Simulation summary

Calculations on orthorhombic MnNiO₂ in No. 65 (constrained to the MgNiO₂ lattice) with SevenNet-0 (machine-learned potential) yield a frequency of the highest optical mode at Γ in the computed cell of 399.4 cm-1.
With r²SCAN+D3(BJ)-ATM, we obtain for orthorhombic BeCdSeTe in No. 25 a frequency of the highest optical mode at Γ in the computed cell of 465.1 cm-1 and a formation energy referenced to the P4̄m2 phases of Be₂SeTe and Cd₂SeTe of 66.20 meV atom⁻¹.
Calculations on monoclinic YInGaAlN₄ in No. 6 with r²SCAN yield a frequency of the highest optical mode at Γ in the computed cell of 723.3 cm-1 and a formation energy referenced to the Pmm2 phases of YGa₂AlN₄ and YIn₂AlN₄ of 1.148 meV atom⁻¹.
With PET-MAD-S 1.6 (machine-learned potential), we obtain for monoclinic ordered Cs₀.₅K₀.₅CdAs in No. 12 a frequency of the highest optical mode at Γ in the computed cell of 192.1 cm-1.
With r²SCAN, we obtain for orthorhombic NiCu₂ in No. 63 a frequency of the highest optical mode at Γ in the computed cell of 278.6 cm-1.
With SevenNet-l3i5 (machine-learned potential), we obtain for orthorhombic Zn₂Al in No. 63 (remark: doubtful: it relaxed to a cell whose proportions differ from the given one's by over 8%) a frequency of the highest optical mode at Γ in the computed cell of 259.2 cm-1.
With PBEsol, we obtain for Rb2AcYS4 in P2/m a frequency of the highest optical mode at Γ in the computed cell of 260.7 cm-1.
Calculations on cubic CaCd₃F₈ in No. 221 with r²SCAN yield a frequency of the highest optical mode at Γ in the computed cell of 405.2 cm-1 and a formation energy referenced to the Fm3̄m phases of CaF₂ and CdF₂ of 1.704 meV atom⁻¹.
With r²SCAN, we obtain for triclinic Ag₂HgGeTeSSe₂ in No. 1 a frequency of the highest optical mode at Γ in the computed cell of 356.4 cm-1 and a formation energy referenced to the C2 phases of Ag₂HgGeS₂Se₂ and Ag₂HgGeTe₂Se₂ of 6.924 meV atom⁻¹.
With r²SCAN, we obtain for orthorhombic ordered K₀.₅Rb₀.₅ClF in No. 63 a frequency of the highest optical mode at Γ in the computed cell of 431.4 cm-1 and a formation energy referenced to the I4/mmm phases of RbClF and KClF of 6.283 meV atom⁻¹.
Calculations on trigonal TlRuCrO₆ in No. 162 with SevenNet-0 (machine-learned potential) yield a frequency of the highest optical mode at Γ in the computed cell of 544.1 cm-1 and a ΔE relative to the P312 configuration of 28.82 meV atom⁻¹.
Calculations on triclinic CuC₂NH₂I in No. 2 with r²SCAN+D3(BJ) yield a frequency of the highest optical mode at Γ in the computed cell of 3179 cm-1.
With MACE-MPA-0 (machine-learned potential), we obtain for tetragonal YOs₂Si₂ in No. 139 a frequency of the highest optical mode at Γ in the computed cell of 384.0 cm-1.
With PET-OMat-S (machine-learned potential), we obtain for tetragonal NaLi₂GaI₄ in No. 139 a frequency of the highest optical mode at Γ in the computed cell of 147.8 cm-1.
With PBEsol, we obtain for monoclinic SrSbH in No. 11 a frequency of the highest optical mode at Γ in the computed cell of 1569 cm-1.
Calculations on orthorhombic Rb₂PdCl₃Br in No. 38 with r²SCAN yield a frequency of the highest optical mode at Γ in the computed cell of 315.4 cm-1.
With vdW-DF-cx, we obtain for RbSnInBr4Cl2 in C2 a frequency of the highest optical mode at Γ in the computed cell of 231.7 cm-1.
Calculations on tetragonal CoGa₂Se₄ in No. 121 (biaxially strained by -0.75% in the (001) plane) with r²SCAN yield a frequency of the highest optical mode at Γ in the computed cell of 291.7 cm-1, a largest on-site spin moment of 2.382 Bohr magnetons, a strain energy per atom of 0.700 meV atom⁻¹ and a mean in-plane stress σ∥ (positive = tensile) of -0.635 GPa.
Calculations on monoclinic CuCdGaSe₃ in No. 8 with PET-MAD-S 1.6 (machine-learned potential) yield a frequency of the highest optical mode at Γ in the computed cell of 252.1 cm-1.